Sr3Ir7Ga2 (R-3m) was studied in r2SCAN, where its compression modulus equals 165 GPa. LaRhIrGe2 (I-4m2) was studied in r2SCAN, where its compression modulus equals 133 GPa. Within r2SCAN+rVV10, CuTaS3 (P21/m) is found to have a compression modulus of 42 GPa. Within r2SCAN, LaRuRhGa2 (I-4m2) is found to have a compression modulus of 114 GPa.